Formula & Space group & System & Functional & Remark & γ_surf [J m-2] \\
\hline
(01-15) Tm3MgIr4 surface & R-3m & - & r2SCAN & - & 1.9 \\
(120) Mg2AlTaN4 surface & Pmn2_1 & - & r2SCAN & - & 1.5 \\
(0001) Pd2Sn3 surface & P6_3/mmc & 6.5 Å film & HISS & doubtful: it includes the strain energy of another functional's geometry & 0.9 \\
(10-12) Ni10ZnP3 surface & P-3m1 & no spin & r2SCAN & - & 1.9 \\
(010) Sr16Ge3As2Te7 surface & P1 & - & r²SCAN+rVV10 & - & 0.6 \\
(100) Sm4Re3Al5 surface & C222_1 & - & r2SCAN & - & 1.4 \\
(110) MnGa12 surface & Im-3m & outermost layer half a plane of Ga, subsurface 4 Ga & r2SCAN & - & 0.8 \\
(11-21) La2MoO6 surface & P-3 & - & r2SCAN & - & 0.8 \\
(110) AlReO4 surface & I-4m2 & - & r2SCAN & - & 1.0 \\
(11-20) BaZn3ScGaO7 surface & P6_3mc & outermost layer half a plane of Zn2O4, subsurface BaZnScGaO3 & r2SCAN & - & 1.2 \\
(110) CsAlSn4Ge surface & I-4m2 & - & r2SCAN & - & 0.5 \\
(30-32) CaPdPb surface & P-62m & - & r2SCAN & - & 0.8 \\
Zn2GeS4 & I-4 & (112) surface & r2SCAN & - & 0.6 \\
(100) Ca2ScHfBi4 surface & P2/m & outermost layer half a plane of CaSc, subsurface Bi & r²SCAN+rVV10 & - & 1.1 \\
(210) MoCoSi surface & Pnma & - & r2SCAN & - & 2.5 \\
(100) LiCa2InGe2 surface & Pnma & outermost layer LiCa, subsurface CaIn & r2SCAN & - & 0.9 \\
(110) B2 LaTl surface & - & 13.9 Å film & r2SCAN & - & 0.8 \\
(111) UGe3 surface & Pm-3m & 7.2 Å film & PET-MAD-S 1.6 (machine-learned potential) & - & 1.1 \\
(111) Mo3Ir surface & Pm-3n & - & r2SCAN & - & 3.0 \\
(010) Y2NiAlO6 surface & P2_1/c & outermost layer O, subsurface O and Y & r²SCAN+U & - & 1.4 \\
Ni7VO8 & Fm-3m & (100) surface & r²SCAN+U & - & 1.1 \\
(210) Cs3BiS4 surface & Pnma & - & r2SCAN & - & 0.1 \\